First-principles data

hexagonal Ag₃Ga₃Sn in P6₃/mmc; DFT-r2SCAN; absorption of a small sphere in water (400 to 700 nm): 9.0 μm²/μm³; absorption of a small sphere in water (700 to 1350 nm): 2.1 μm²/μm³
rhombohedral SrLaSn₆ in R-3m; DFT-r2SCAN; absorption of a small sphere in water (400 to 700 nm): 14 μm²/μm³; absorption of a small sphere in water (700 to 1350 nm): 3.0 μm²/μm³
monoclinic Sc₂TaWC₄ in P2/m; DFT-r2SCAN; absorption of a small sphere in water (400 to 700 nm): 15 μm²/μm³; absorption of a small sphere in water (700 to 1350 nm): 8.5 μm²/μm³
cubic Ru₂CrSn in Fm-3m; DFT-r2SCAN; absorption of a small sphere in water (400 to 700 nm): 8.3 μm²/μm³; absorption of a small sphere in water (700 to 1350 nm): 2.0 μm²/μm³
tetragonal La₂TiPt₃Ga₄ in P-4m2; DFT-r2SCAN; absorption of a small sphere in water (400 to 700 nm): 20 μm²/μm³; absorption of a small sphere in water (700 to 1350 nm): 5.0 μm²/μm³
trigonal Pt₂IrTe₆ in P-31m; r²SCAN+rVV10; absorption of a small sphere in water (400 to 700 nm): 13 μm²/μm³; absorption of a small sphere in water (700 to 1350 nm): 4.4 μm²/μm³
Ba2Pd4AuSb3 in P-4m2; DFT-r2SCAN; absorption of a small sphere in water (400 to 700 nm): 25 μm²/μm³; absorption of a small sphere in water (700 to 1350 nm): 9.3 μm²/μm³
orthorhombic Y₂NiIn₃ in Pmm2; DFT-r2SCAN; absorption of a small sphere in water (400 to 700 nm): 18 μm²/μm³; absorption of a small sphere in water (700 to 1350 nm): 5.3 μm²/μm³
trigonal Mg₇Au₂ in P-3m1; DFT-r2SCAN; absorption of a small sphere in water (400 to 700 nm): 11 μm²/μm³; absorption of a small sphere in water (700 to 1350 nm): 2.3 μm²/μm³
PrMnGe in P4/nmm; DFT-r2SCAN; absorption of a small sphere in water (400 to 700 nm): 14 μm²/μm³; absorption of a small sphere in water (700 to 1350 nm): 3.7 μm²/μm³
Pd4PtCu5 in P4/mmm; DFT-r2SCAN; absorption of a small sphere in water (400 to 700 nm): 19 μm²/μm³; absorption of a small sphere in water (700 to 1350 nm): 5.5 μm²/μm³
monoclinic PtZnGa in Cm; DFT-r2SCAN; absorption of a small sphere in water (400 to 700 nm): 27 μm²/μm³; absorption of a small sphere in water (700 to 1350 nm): 2.7 μm²/μm³
Zr5TaN6 in C2/m; DFT-r2SCAN; absorption of a small sphere in water (400 to 700 nm): 61 μm²/μm³; absorption of a small sphere in water (700 to 1350 nm): 0.58 μm²/μm³
rhombohedral ordered PtGa₀.₇₅Al₀.₂₅ in R3; DFT-r2SCAN; absorption of a small sphere in water (400 to 700 nm): 12 μm²/μm³; absorption of a small sphere in water (700 to 1350 nm): 3.6 μm²/μm³
tetragonal Sc₄Ni₃Ru in P4/mmm; DFT-r2SCAN; absorption of a small sphere in water (400 to 700 nm): 18 μm²/μm³; absorption of a small sphere in water (700 to 1350 nm): 7.7 μm²/μm³
cubic NbNi₄Rh in F-43m; DFT-r2SCAN; absorption of a small sphere in water (400 to 700 nm): 9.3 μm²/μm³; absorption of a small sphere in water (700 to 1350 nm): 3.0 μm²/μm³
Y8Sn3SbTe4 in R-3m; r²SCAN+rVV10; absorption of a small sphere in water (400 to 700 nm): 15 μm²/μm³; absorption of a small sphere in water (700 to 1350 nm): 5.4 μm²/μm³
tetragonal MoCr₂Ga in P4₂/mmc; DFT-r2SCAN; absorption of a small sphere in water (400 to 700 nm): 11 μm²/μm³; absorption of a small sphere in water (700 to 1350 nm): 4.4 μm²/μm³
rhombohedral Co₂AuSn₄ in R-3m; DFT-r2SCAN; absorption of a small sphere in water (400 to 700 nm): 12 μm²/μm³; absorption of a small sphere in water (700 to 1350 nm): 5.4 μm²/μm³
tetragonal ordered Hf₀.₅Zr₀.₅PdAuIn in P-4m2; DFT-r2SCAN; absorption of a small sphere in water (400 to 700 nm): 16 μm²/μm³; absorption of a small sphere in water (700 to 1350 nm): 6.5 μm²/μm³
Hf5AlPb2 in I4/mcm; DFT-r2SCAN; absorption of a small sphere in water (400 to 700 nm): 15 μm²/μm³; absorption of a small sphere in water (700 to 1350 nm): 5.9 μm²/μm³
YPdAg in I4mm; DFT-r2SCAN; absorption of a small sphere in water (400 to 700 nm): 22 μm²/μm³; absorption of a small sphere in water (700 to 1350 nm): 7.1 μm²/μm³
tetragonal La₃InGa₂ in P4/mmm; DFT-r2SCAN; absorption of a small sphere in water (400 to 700 nm): 17 μm²/μm³; absorption of a small sphere in water (700 to 1350 nm): 3.7 μm²/μm³
Ti10Al3Sb3 in P-62m; DFT-r2SCAN; absorption of a small sphere in water (400 to 700 nm): 18 μm²/μm³; absorption of a small sphere in water (700 to 1350 nm): 4.5 μm²/μm³
Sc3ZnC2 in P63/mmc; DFT-r2SCAN; absorption of a small sphere in water (400 to 700 nm): 23 μm²/μm³; absorption of a small sphere in water (700 to 1350 nm): 5.1 μm²/μm³
tetragonal BaRhPtGe₂ in I-4m2; DFT-r2SCAN; absorption of a small sphere in water (400 to 700 nm): 20 μm²/μm³; absorption of a small sphere in water (700 to 1350 nm): 7.0 μm²/μm³
monoclinic PdCuAg in C2/m; DFT-r2SCAN; absorption of a small sphere in water (400 to 700 nm): 23 μm²/μm³; absorption of a small sphere in water (700 to 1350 nm): 5.5 μm²/μm³
monoclinic PtSb in P2₁/m; DFT-r2SCAN; absorption of a small sphere in water (400 to 700 nm): 14 μm²/μm³; absorption of a small sphere in water (700 to 1350 nm): 4.2 μm²/μm³
tetragonal Zr₄NiAg in P4/mcc; DFT-r2SCAN; absorption of a small sphere in water (400 to 700 nm): 17 μm²/μm³; absorption of a small sphere in water (700 to 1350 nm): 3.9 μm²/μm³
tetragonal WPd₁₂In₃ in P4/mmm; DFT-r2SCAN; absorption of a small sphere in water (400 to 700 nm): 13 μm²/μm³; absorption of a small sphere in water (700 to 1350 nm): 2.9 μm²/μm³
rhombohedral YPdAl₄Ge₂ in R-3m; DFT-r2SCAN; absorption of a small sphere in water (400 to 700 nm): 11 μm²/μm³; absorption of a small sphere in water (700 to 1350 nm): 5.5 μm²/μm³
hexagonal Y₃Mg₃RhIr₂ in P-62m; DFT-r2SCAN; absorption of a small sphere in water (400 to 700 nm): 15 μm²/μm³; absorption of a small sphere in water (700 to 1350 nm): 4.3 μm²/μm³